{"formula": "thallium aluminum telluride (TlAlTe₂)", "sg": "I4̄2d", "case": "wavelength: 1550", "xc": "at 1550 nm, r2SCAN carried to HSE06's gap by Miller's rule", "largest phase-matched effective d at 1550 nm [pm/V]": 23.49, "phase-matched d²/n³ at 1550 nm [pm²/V²]": 23.399, "powder's d at 1550 nm [pm/V]": 23.09, "d for like polarisations at 1550 nm in the best direction [pm/V]": 31.55}